| formula | space group | system | theory | remark | result |
|---|---|---|---|---|---|
| Li3LaBi2 | P-3m1, no. 164 | electrons in the conduction band | HSE06+SOC | - | Seebeck coefficient S at T = 900 K and doping concentration 1e+18 cm⁻³ -11 μV K⁻¹; Seebeck coefficient S at T = 900 K and doping concentration 1e+19 cm⁻³ -15 μV K⁻¹; Seebeck coefficient S at T = 900 K and doping concentration 1e+20 cm⁻³ -50 μV K⁻¹; Seebeck coefficient S at T = 900 K and doping concentration 1e+21 cm⁻³ -98 μV K⁻¹ |
| MgHgSe2 | Pmn2_1, no. 31 | free holes | HSE06+SOC | - | Seebeck coefficient S at T = 900 K and doping concentration 1e+18 cm⁻³ 633 μV K⁻¹; Seebeck coefficient S at T = 900 K and doping concentration 1e+19 cm⁻³ 435 μV K⁻¹; Seebeck coefficient S at T = 900 K and doping concentration 1e+20 cm⁻³ 240 μV K⁻¹; Seebeck coefficient S at T = 900 K and doping concentration 1e+21 cm⁻³ 92 μV K⁻¹ |
| OsSbTe | P21/c | electrons | r2SCAN+SOC | The undoped crystal's own electrons and holes change the coefficient by 10 μV/K or more up to 10¹⁹ per cm³ at 900 K, and the second set's often at heavier doping and lower temperature too. Those values hang on the gap, and on giving electrons and holes the same relaxation time. r2SCAN usually makes a gap too narrow. HSE06 gives these bands a gap of 1.34 eV | Seebeck coefficient S at T = 900 K and doping concentration 1e+18 cm⁻³ -172 μV K⁻¹; Seebeck coefficient S at T = 900 K and doping concentration 1e+19 cm⁻³ -504 μV K⁻¹; Seebeck coefficient S at T = 900 K and doping concentration 1e+20 cm⁻³ -340 μV K⁻¹; Seebeck coefficient S at T = 900 K and doping concentration 1e+21 cm⁻³ -173 μV K⁻¹ |
| Ge3As2Se6 | R-3m | electrons | HSE06+SOC | - | Seebeck coefficient S at T = 900 K and doping concentration 1e+19 cm⁻³ -244 μV K⁻¹; Seebeck coefficient S at T = 900 K and doping concentration 1e+20 cm⁻³ -239 μV K⁻¹ |
| Zn2SnGeP4 | I-4, no. 82 | free holes | r2SCAN+SOC | - | Seebeck coefficient S at T = 900 K and doping concentration 1e+18 cm⁻³ 682 μV K⁻¹; Seebeck coefficient S at T = 900 K and doping concentration 1e+19 cm⁻³ 485 μV K⁻¹; Seebeck coefficient S at T = 900 K and doping concentration 1e+20 cm⁻³ 290 μV K⁻¹; Seebeck coefficient S at T = 900 K and doping concentration 1e+21 cm⁻³ 118 μV K⁻¹ |
| MgMoO4·H2O | P-1, no. 2 | free holes | r2SCAN+SOC | The holes are so heavy that they may hop rather than move in bands, which the calculation assumes | Seebeck coefficient S at T = 900 K and doping concentration 1e+18 cm⁻³ 876 μV K⁻¹; Seebeck coefficient S at T = 900 K and doping concentration 1e+19 cm⁻³ 678 μV K⁻¹; Seebeck coefficient S at T = 900 K and doping concentration 1e+20 cm⁻³ 480 μV K⁻¹; Seebeck coefficient S at T = 900 K and doping concentration 1e+21 cm⁻³ 281 μV K⁻¹ |
| ZnIn2SnO6 | R3, no. 146 | electrons in the conduction band | r2SCAN+SOC | - | Seebeck coefficient S at T = 900 K and doping concentration 1e+18 cm⁻³ -437 μV K⁻¹; Seebeck coefficient S at T = 900 K and doping concentration 1e+19 cm⁻³ -244 μV K⁻¹; Seebeck coefficient S at T = 900 K and doping concentration 1e+20 cm⁻³ -90 μV K⁻¹ |
| Cd5Te4Se | P3m1, no. 156 | free holes | HSE06+SOC | - | Seebeck coefficient S at T = 900 K and doping concentration 1e+18 cm⁻³ 531 μV K⁻¹; Seebeck coefficient S at T = 900 K and doping concentration 1e+19 cm⁻³ 358 μV K⁻¹; Seebeck coefficient S at T = 900 K and doping concentration 1e+20 cm⁻³ 199 μV K⁻¹; Seebeck coefficient S at T = 900 K and doping concentration 1e+21 cm⁻³ 84 μV K⁻¹ |
| MgPt(BO3)2 | R-3 | holes | HSE06+SOC | - | Seebeck coefficient S at T = 900 K and doping concentration 1e+18 cm⁻³ 839 μV K⁻¹; Seebeck coefficient S at T = 900 K and doping concentration 1e+19 cm⁻³ 641 μV K⁻¹; Seebeck coefficient S at T = 900 K and doping concentration 1e+20 cm⁻³ 443 μV K⁻¹; Seebeck coefficient S at T = 900 K and doping concentration 1e+21 cm⁻³ 244 μV K⁻¹ |
| BiInSe3 | R3m, no. 160 | free holes | r2SCAN+SOC | The undoped crystal's own electrons and holes change the coefficient by 10 μV/K or more up to 10¹⁸ per cm³ at 600 K and up to 10¹⁹ at 900 K, and the second set's often at heavier doping and lower temperature too. Those values hang on the gap, and on giving electrons and holes the same relaxation time. r2SCAN usually makes a gap too narrow. HSE06 gives these bands a gap of 0.64 eV | Seebeck coefficient S at T = 900 K and doping concentration 1e+18 cm⁻³ 77 μV K⁻¹; Seebeck coefficient S at T = 900 K and doping concentration 1e+19 cm⁻³ 365 μV K⁻¹; Seebeck coefficient S at T = 900 K and doping concentration 1e+20 cm⁻³ 235 μV K⁻¹; Seebeck coefficient S at T = 900 K and doping concentration 1e+21 cm⁻³ 126 μV K⁻¹ |
| Ag2InGaTe4 | I-4, no. 82 | electrons in the conduction band | r2SCAN+SOC | The undoped crystal's own electrons and holes change the coefficient by 10 μV/K or more up to 10¹⁸ per cm³ at 900 K, and the second set's often at heavier doping and lower temperature too. Those values hang on the gap, and on giving electrons and holes the same relaxation time. r2SCAN usually makes a gap too narrow. HSE06 gives these bands a gap of 0.93 eV | Seebeck coefficient S at T = 900 K and doping concentration 1e+18 cm⁻³ -274 μV K⁻¹; Seebeck coefficient S at T = 900 K and doping concentration 1e+19 cm⁻³ -163 μV K⁻¹; Seebeck coefficient S at T = 900 K and doping concentration 1e+20 cm⁻³ -105 μV K⁻¹ |
| Sn3GeO5 | P2_1, no. 4 | electrons in the conduction band | r2SCAN+SOC | - | Seebeck coefficient S at T = 900 K and doping concentration 1e+18 cm⁻³ -698 μV K⁻¹; Seebeck coefficient S at T = 900 K and doping concentration 1e+19 cm⁻³ -500 μV K⁻¹; Seebeck coefficient S at T = 900 K and doping concentration 1e+20 cm⁻³ -305 μV K⁻¹; Seebeck coefficient S at T = 900 K and doping concentration 1e+21 cm⁻³ -136 μV K⁻¹ |